| Crystal | Symmetry | Functional | Result |
|---|---|---|---|
| orthorhombic KMgAuTe2 | Cmme | r2SCAN+rVV10 | nearest-neighbour Au–Te distance 2.58 Å; nearest-neighbour Mg–Te distance 2.83 Å; nearest-neighbour K–Te distance 3.69 Å |
| monoclinic CaMnP2O7 (calcium manganese pyrophosphate) | P2_1/c | r2SCAN+U | nearest-neighbour P–O distance 1.52 Å; nearest-neighbour Mn–O distance 2.16 Å; nearest-neighbour Ca–O distance 2.30 Å |
| monoclinic Ca2MnInO5 | P2_1 | r2SCAN+U | nearest-neighbour Mn–O distance 1.89 Å; nearest-neighbour In–O distance 2.12 Å; nearest-neighbour Ca–O distance 2.27 Å |
| tetragonal Mg5Pt4Ag | P4/mmm | r2SCAN | nearest-neighbour Mg–Pt distance 2.70 Å; nearest-neighbour Mg–Ag distance 2.92 Å |
| triclinic Ni8Rh6Pt | P-1 | r2SCAN | nearest-neighbour Ni–Rh distance 2.50 Å; shortest Rh–Rh distance 2.55 Å; nearest-neighbour Ni–Pt distance 2.60 Å |
| Ba2GdGaS5 | P-1 | r2SCAN+rVV10 | nearest-neighbour Ga–S distance 2.22 Å; nearest-neighbour Gd–S distance 2.70 Å; nearest-neighbour Ba–S distance 3.11 Å |
| monoclinic Y2Pt2Ga | C2/c | r2SCAN | nearest-neighbour Pt–Ga distance 2.61 Å; nearest-neighbour Y–Pt distance 2.93 Å |
| triclinic C12H20Ca2CuN6O22 | P-1 | r2SCAN+rVV10 | nearest-neighbour Ca–O distance 2.30 Å |
| hexagonal Zr6RhAs2 | P-62m | r2SCAN | nearest-neighbour Zr–Rh distance 2.65 Å; nearest-neighbour Zr–As distance 2.87 Å |
| tetragonal Y5Co2Au | I4/mcm | r2SCAN | shortest Co–Co distance 2.22 Å; nearest-neighbour Y–Co distance 2.91 Å; nearest-neighbour Y–Au distance 3.13 Å |
| Na2Li3CoO4 | Pnnm | r2SCAN+U | nearest-neighbour Co–O distance 1.83 Å; nearest-neighbour Li–O distance 1.88 Å; nearest-neighbour Na–O distance 2.40 Å |
| monoclinic Sr2MgPd2 | C2/m | r2SCAN | nearest-neighbour Mg–Pd distance 2.72 Å; shortest Pd–Pd distance 2.76 Å; nearest-neighbour Sr–Pd distance 3.17 Å |
| monoclinic Ag2In3Sn4 | C2/m | r2SCAN | nearest-neighbour Ag–Sn distance 2.80 Å; nearest-neighbour Ag–In distance 2.97 Å; nearest-neighbour In–Sn distance 3.09 Å |
| monoclinic Sr2Ca3Pt4 | P2_1/c | r2SCAN | shortest Pt–Pt distance 2.71 Å; nearest-neighbour Ca–Pt distance 2.92 Å; nearest-neighbour Sr–Pt distance 3.17 Å |
| triclinic CaAu6Zn3 | P1 | r2SCAN | nearest-neighbour Au–Zn distance 2.61 Å; nearest-neighbour Ca–Zn distance 3.14 Å |
| monoclinic Y2CuFeO6 | P2_1/c | r2SCAN+U | nearest-neighbour Fe–O distance 1.97 Å; nearest-neighbour Cu–O distance 1.98 Å; nearest-neighbour Y–O distance 2.24 Å |
| SrSiTeO6 | P-31c | r2SCAN | nearest-neighbour Si–O distance 1.80 Å; nearest-neighbour Te–O distance 1.93 Å; nearest-neighbour Sr–O distance 2.53 Å |
| rhombohedral RbLaS2 | R-3m | r2SCAN+rVV10 | nearest-neighbour La–S distance 2.91 Å; nearest-neighbour Rb–S distance 3.36 Å |
| triclinic Sr18Co12O35 | P1 | r2SCAN+U | nearest-neighbour Co–O distance 1.82 Å; nearest-neighbour Sr–O distance 2.39 Å |
| tetragonal YAu8Zn4 | I4/mmm | r2SCAN | nearest-neighbour Au–Zn distance 2.67 Å; nearest-neighbour Y–Au distance 3.04 Å |
| CsNaPtBr6 | P312 | r2SCAN+rVV10 | nearest-neighbour Pt–Br distance 2.48 Å; nearest-neighbour Na–Br distance 2.89 Å; nearest-neighbour Cs–Br distance 3.55 Å |
| tetragonal CaPt5As | P4/mmm | r2SCAN | nearest-neighbour Pt–As distance 2.52 Å; nearest-neighbour Ca–Pt distance 2.84 Å |
| tetragonal Ho12Pt7In | I4/mcm | r2SCAN | nearest-neighbour Ho–Pt distance 2.75 Å; nearest-neighbour Ho–In distance 3.28 Å |
| monoclinic LiBa2AsO | P2_1/m | r2SCAN+rVV10 | nearest-neighbour Li–O distance 1.86 Å; nearest-neighbour Ba–O distance 2.56 Å; nearest-neighbour Li–As distance 2.58 Å |
| trigonal Li3Ba6I14 | P3 | r2SCAN+rVV10 | nearest-neighbour Li–I distance 2.65 Å; nearest-neighbour Ba–I distance 3.47 Å |
| tetragonal TlOsO4 | I4_1/a | r2SCAN | nearest-neighbour Os–O distance 1.74 Å; nearest-neighbour Tl–O distance 2.87 Å |
| tetragonal MgCuAg2 | I-4m2 | r2SCAN | nearest-neighbour Cu–Ag distance 2.80 Å; nearest-neighbour Mg–Ag distance 2.80 Å |
| hexagonal Zr4InC2As | P-6m2 | r2SCAN | nearest-neighbour Zr–C distance 2.32 Å; nearest-neighbour Zr–As distance 2.75 Å; nearest-neighbour Zr–In distance 3.18 Å |
| tetragonal AuGa2Te4 | P-42m | r2SCAN+rVV10 | nearest-neighbour Ga–Te distance 2.63 Å; nearest-neighbour Au–Te distance 2.71 Å |
| rhombohedral CoMnN2 | R3m | r2SCAN | nearest-neighbour Mn–N distance 1.75 Å; nearest-neighbour Co–N distance 1.89 Å |
| IrS2 | C2/m | r2SCAN | nearest-neighbour Ir–S distance 2.30 Å |
| orthorhombic Y6AuIn5 | Cmmm | r2SCAN | nearest-neighbour Y–Au distance 3.16 Å; nearest-neighbour Y–In distance 3.19 Å |